formula  space group  system  functional  result  observed
BaPd5Al3  Cmcm  -  DFT-r2SCAN  net moment 0.00 μB/atom  -
quartz (O₂Si)  P3₂21  -  DFT-r2SCAN  density 2.64 g/cm³; energy above competing phases -390 meV/atom; cohesive energy 6.47 eV/atom  density = 2.65 g/cm³ (β-quartz (low-temperature form, trigonal), 293 K), cohesive energy = 1851 kJ/mol, or 6.395 eV per atom (quartz, 0 K)
cubic BiBr₆Cs₂Tl  Fm3̄m  -  r²SCAN+rVV10  density 4.67 g/cm³; energy above competing phases 41 meV/atom; cohesive energy 2.89 eV/atom  -
tetragonal Ga₃Ta₅  I4/mcm  -  a learned potential, quasi-harmonic to first order, on a structure that the potential relaxed and DFT didn't  mean linear thermal expansion at 300 K by a learned potential 7.6 10⁻⁶/K; mean linear thermal expansion from 300 to 1000 K by a learned potential 7.8 10⁻⁶/K; mean Grüneisen parameter at 300 K by a learned potential 1.79; thermal pressure coefficient at 300 K by a learned potential 4.24 MPa/K; thermal expansion along a at 300 K by a learned potential 6.1 10⁻⁶/K; thermal expansion along b at 300 K by a learned potential 6.1 10⁻⁶/K  -
GaAs with 30% AlAs, doped with 10^18 cm⁻³ Zn, grown at 800 °C with anion share 0.5  -  -  VASP (PBEsol with hybrid band edges)  log10 of the holes per cm³ 17.84; log10 of the compensating charge per cm³ 14.16; log10 of the solubility per cm³ 19.57; supersaturation -0.657 eV  -
CsZn3PI4  P3m1  -  r²SCAN+rVV10  net moment 0.00 μB/atom  -
tetragonal AlAsB₂P₂  I4̄m2  uniaxial strain ∥ [001]: +1%  HSE06@PBE  calculated band gap 1.20 eV  -
trigonal GaGeHSr  P3m1  -  HSE06@PBE  calculated smallest direct gap 1.168 eV  -